r2SCAN meta-GGA predicts that PbTiMoO$_6$ [P3] has a density of 5.94 g/cm^3, an energy relative to the most stable decomposition products of 58 meV per atom and a cohesive energy of 5.72 eV per atom.

r2SCAN+D4 gives BiTa$_2$Se$_4$ [R-3m] a density of 9.10 g/cm^3, an energy relative to the most stable decomposition products of 16 meV per atom and a N(E$_F$) of 0.45 per eV per atom.

r2SCAN+rVV10 predicts that La$_2$Pt$_3$Pb$_2$Bi$_2$ [I-4m2] has a density of 11.65 g/cm^3, a cohesive energy of 5.01 eV per atom and a N(E$_F$) of 0.42 per eV per atom.

r2SCAN meta-GGA gives CaZn$_2$ [Imma] a density of 4.59 g/cm^3, a cohesive energy of 1.99 eV per atom and a N(E$_F$) of 0.46 per eV per atom.

r2SCAN meta-GGA gives B1 indium nitride a density of 8.48 g/cm^3, an energy relative to the most stable decomposition products of 169 meV per atom and a cohesive energy of 3.52 eV per atom. Measurements on InN (P63mc) find a cohesive energy of 3.86 eV per atom (heats of formation). Measurements on InN (wurtzite, P63mc) find a density of 6810 kg/m³ (300 K).

r2SCAN meta-GGA gives Y$_3$ScGe$_3$ [R3c] a density of 5.32 g/cm^3, an energy relative to the most stable decomposition products of 32 meV per atom, a cohesive energy of 4.98 eV per atom and a N(E$_F$) of 0.06 per eV per atom.

r2SCAN meta-GGA predicts that U3ZrSb5 [P63/mcm] has a density of 9.85 g/cm^3, an energy relative to the most stable decomposition products of -53 meV per atom, a cohesive energy of 4.62 eV per atom and a N(E$_F$) of 0.57 per eV per atom.

DFT (PBE) predicts that (H$_3$O)LuF$_4$ [Cc] has a density of 4.79 g/cm^3, an energy relative to the most stable decomposition products of 40 meV per atom and a cohesive energy of 4.56 eV per atom.